First-principles data

cubic NaBaHgSb (F-43m, cubic); PET-OMAD-S (machine-learned potential); unit cell volume (16 atoms) 498.2 Å³; volume per atom 31.14 Å³
rhombohedral MgAs2Te2Se2 (R-3m, rhombohedral); r2SCAN+rVV10; volume of the unit cell (hexagonal axes) 529.2 Å³; number of formula units Z 3; volume per atom 25.20 Å³
trigonal Rb2ZrF6 (rubidium hexafluorozirconate) (P-3m1, trigonal); DFT-PBE; conventional cell volume (Z = 1) 166.7 Å³
tetragonal VRuAu2 (P4/mmm, tetragonal); SevenNet-l3i5 (machine-learned potential); conventional cell volume 63.33 Å³; number of formula units Z 1
trigonal BaLaZn2Ge2 (P-3m1, trigonal); rMS-RPBEl; unit-cell volume (6 atoms) 153.2 Å³; volume per atom 25.53 Å³
tetragonal BeZn3S4 (I-42m, tetragonal); PET-OMat-S (machine-learned potential); unit-cell volume (16 atoms) 297.7 Å³; volume per atom 18.61 Å³
trigonal Na2HfF6 (sodium hexafluorohafnate) (P-3m1, trigonal); DFT-r2SCAN; unit-cell volume 128.5 Å³; number of atoms in the cell 9; volume per atom 14.28 Å³
tetragonal Cs2Na2SeTe (P4mm, tetragonal); r2SCAN+SOC; conventional cell volume 222.8 Å³; number of atoms in the cell 6; volume per atom 37.13 Å³
monoclinic LiBiSe (P21/m, monoclinic); DFT-r2SCAN; conventional cell volume 164.6 Å³; number of formula units Z 2; volume per atom 27.43 Å³
rock-salt zirconium nitride (Fm-3m, cubic); DFT (LDA); volume of the unit cell 92.46 Å³; number of formula units Z 4
monoclinic BaZrAsPO8 (Cm, monoclinic); DFT-r2SCAN; cell volume (Z = 2) 372.2 Å³
triclinic Mg3Zn4CdS2Se2Te4 (P1, triclinic); DFT-PBEsol; cell volume 420.7 Å³; number of formula units Z 1; volume per atom 26.29 Å³
Sr2CaBi2 (Cmc21); SevenNet-0 (machine-learned potential); unit cell volume 765.4 Å³; number of formula units Z 4
Mg2B (P-3m1); PET-OMat-S (machine-learned potential); cell volume 95.32 Å³; number of atoms in the cell 6; volume per atom 15.89 Å³
rhombohedral RbIF6 (R-3, rhombohedral); DFT-PBE; unit cell volume (hexagonal axes) 466.3 Å³; number of atoms in the cell 24
trigonal YScInN3 (P3m1, trigonal); r2SCAN+rVV10; unit cell volume (Z = 1) 76.61 Å³; volume per atom 12.77 Å³
trigonal Ag2B (P-3m1, trigonal); DFT-HSE06; unit cell volume 85.70 Å³; number of atoms in the cell 6
tetragonal Na2Mg5HfTa4Ru4 (P4mm, tetragonal); DFT-r2SCAN; cell volume 314.4 Å³; number of formula units Z 1
hexagonal NbB2 (niobium diboride) (P63/mmc, hexagonal); MS-B86bl; volume of the unit cell (Z = 4) 118.4 Å³
BiInSb2Se6 (Cm); DFT (LDA); unit cell volume (20 atoms) 514.8 Å³; volume per atom 25.74 Å³
tetragonal In5AlN6 (P-4m2, tetragonal); GFN1-xTB (tight binding); unit-cell volume 196.8 Å³; number of atoms in the cell 12
BaTiP2 (C2/m); HSEsol+SOC; volume of the unit cell (8 atoms) 174.9 Å³; volume per atom 21.86 Å³
tetragonal Nb2Al3Co3 (P-4m2, tetragonal); MACE-MPA-0 (machine-learned potential); volume of the conventional unit cell (Z = 1) 110.8 Å³
α-sodium azide; PET-OMat-S (machine-learned potential); volume of the unit cell (8 atoms) 120.9 Å³
Rb2CdO2 (Pbcn); DFT-PBEsol; unit cell volume 415.5 Å³; number of atoms in the cell 20; volume per atom 20.77 Å³
monoclinic MgPdV2O6 (C2/m, monoclinic); r2SCAN+U; cell volume V (80 atoms) 980.8 Å³; volume per atom 12.26 Å³
trigonal NbRu3Sn2 (P-3m1, trigonal); DFT-PBE; volume of the unit cell (6 atoms) 99.42 Å³
orthorhombic CoNi2Al2 (Imm2, orthorhombic); DFT-PBEsol; cell volume 116.4 Å³; number of formula units Z 2; volume per atom 11.64 Å³
rhombohedral CdTl4Sb4S (R3m, rhombohedral); optB88-vdW; unit cell volume (hexagonal axes, Z = 3) 1115 Å³; volume per atom 37.16 Å³
Cs2RbVCl6 (P-1); r2SCAN+U; cell volume V 328.0 Å³; number of formula units Z 1
rhombohedral YAl2CNO (R-3m, rhombohedral); DFT-r2SCAN; conventional cell volume (hexagonal axes, Z = 6) 440.0 Å³
orthorhombic Zr2Sc4VTe2 (Amm2, orthorhombic); DFT-r2SCAN; unit cell volume (Z = 2) 405.0 Å³